Simulation summary

Crystal, Space group, Case, Functional, Remark, Result
AlCr2B, P63/mmc, -0.8% strain applied along the [11-20] axis, SevenNet-0 (machine-learned potential), -, strain energy 0.273 meV/atom; applied uniaxial stress (σ > 0 for tension) -1.026 GPa
Ce(PO4)Cl, C2/m, -, r2SCAN meta-GGA, -, electron DOS effective mass 42 m₀; electron effective density of states (Nc) at 300 K 6.7e+21 cm⁻³; energy separation between the two lowest conduction bands 0.00 eV; hole effective mass mp* 1.8 m₀; mh* (DOS) 11 m₀; Nv at 300 K 8.6e+20 cm⁻³
Al3W4Zr2C3, C2/c, -, r2SCAN meta-GGA, -, G-modulus 123 GPa; modulus of elasticity in tension 308 GPa; lateral contraction ratio ν 0.25; density ρ 10.1 g cm⁻³; bulk modulus 203 GPa; AU 0.07
Al2CuFe2, R-3m, -, r2SCAN meta-GGA, -, real relative permittivity (n² − k²) at 633 nm 2.4; imaginary dielectric function ε2(633 nm) 21
Th2N2Po, I4/mmm, -, r2SCAN meta-GGA, -, electron DOS effective mass 1.7 m₀; electron effective density of states (Nc) at 300 K 5.4e+19 cm⁻³; energy separation between the two lowest conduction bands 0.17 eV; hole effective mass mp* 0.41 m₀; mh* (DOS) 2.7 m₀; Nv at 300 K 1.1e+20 cm⁻³
tungsten triselenide, C2/m, -, DFT (PBEsol), -, density ρ 7.764 g cm⁻³; average distance from each atom to its closest neighbor 2.456 Å; cell length a 9.195 Å; b 8.708 Å; lattice constant c 9.102 Å; lattice parameter β (conventional cell) 98.94 degrees
LaCaBa2S4, P2/m, -, r²SCAN+rVV10, -, elastic stiffness constant C44 48.2 GPa; elastic stiffness constant C55 47.0 GPa; elastic stiffness constant C66 34.0 GPa; elastic stiffness constant C15 -16.6 GPa; elastic stiffness constant C25 16.8 GPa; elastic stiffness constant C35 0.0 GPa
Ti2CuGa, P4/mmm, -, r2SCAN meta-GGA, -, interband imaginary permittivity ε″ at 0.5 eV 59; interband imaginary permittivity ε″ at 0.75 eV 30; interband imaginary permittivity ε″ at 1 eV 25; interband imaginary permittivity ε″ at 1.25 eV 20; interband imaginary permittivity ε″ at 1.5 eV 18; interband imaginary permittivity ε″ at 2 eV 15
film of a-Hf0.8Ti0.2O1.22N0.52 on 4H-SiC, -, -, r²SCAN with hybrid band edges, a learned potential made the glass; this method failed a lab check: barrier for electrons, CBM of Hf0.8Ti0.2O1.22N0.52 relative to 4H-SiC -0.13 eV
PtSTe on Mo0.75W0.25S2, -, -, r²SCAN+rVV10 with HSE06 band edges, -, CBM of PtSTe relative to Mo0.75W0.25S2 0.257 eV
V3NiIr2, Cmmm, -, r2SCAN meta-GGA, -, ρλ along the worst axis 12.8 ×10⁻¹⁶ Ω m²
Sn8Ba13Si6As22, I-42m, "As_Si, Wyckoff 4d, x = 0, y = 0.5, z = 0.25, most favourable chemical potentials for this defect", r²SCAN+rVV10 with HSE06 band edges, -, formation energy in the +1 charge state with the Fermi level at the valence band maximum 0.35 eV; formation energy in the 0 charge state with the Fermi level at the valence band maximum 1.25 eV; formation energy in the -1 charge state with the Fermi level at the valence band maximum 2.25 eV
titanium oxide sulfate, Pnma, -, r2SCAN meta-GGA, has imaginary modes; without LO-TO splitting, highest optical phonon frequency at Γ 1267 cm⁻¹
KBaFeO3, Cmce, -, r²SCAN+U, -, average frequency weighted by the K partial VDOS 114 cm⁻¹; average frequency weighted by the Ba partial VDOS 101 cm⁻¹; average frequency weighted by the Fe partial VDOS 283 cm⁻¹; average frequency weighted by the O partial VDOS 342 cm⁻¹
C13H11NO5, P-1, -, r²SCAN+rVV10, -, enthalpy of formation -0.36 eV atom⁻¹
Rb2CmTe3O12, C2/m, -, r2SCAN meta-GGA, -, Cm spin moment magnitude (with SOC) 5.36 μ_B
Sc2ZrSnN, P4/mmm, -, r2SCAN meta-GGA, -, interband imaginary permittivity ε″ at 3 eV 13; interband imaginary permittivity ε″ at 5 eV 9.5
ordered Y2ZnIn0.5Al0.5, R-3m, -, r2SCAN meta-GGA, -, "mean ε2 over 800–2500 nm (interband only, no Drude term) 23"
sodium cadmium orthophosphate, Pnma, -, r2SCAN meta-GGA, -, Bader volume averaged over Na sites 8.3 Å^3; Bader volume averaged over Cd sites 15.2 Å^3; Bader volume averaged over P sites 2.9 Å^3; Bader volume averaged over O sites 15.7 Å^3
Na2Li2CaBi2, R-3m, -, DFT (PBEsol), -, cell volume per atom 26.1 Å3/atom
In10Sn2O19, Cmc21, -, "the study of doping limits (r²SCAN, against HSE06's band edges)", -, p-type Fermi level limit above Ev 2.10 eV
AuIn2 (111)/WSe2 monolayer junction, -, -, r²SCAN+rVV10, -, unrelaxed separation energy per unit area 0.394 J m-2; interlayer distance 3.00 Å; contact work function 4.21 eV; VL shift on addition of the two-dimensional layer 0.0557 eV
Zr7Pt3, P63mc, -, r2SCAN meta-GGA, -, average formation energy E_f for a vacancy set 2.32 eV
tellurium(IV) oxide, Pnma, -, r²SCAN+rVV10 and r²SCAN, -, centre of the most intense infrared absorption band 94 cm⁻¹; maximum IR mode intensity 1378 km/mol; total infrared absorption intensity 3284 km/mol; highest polar LO phonon frequency 807 cm⁻¹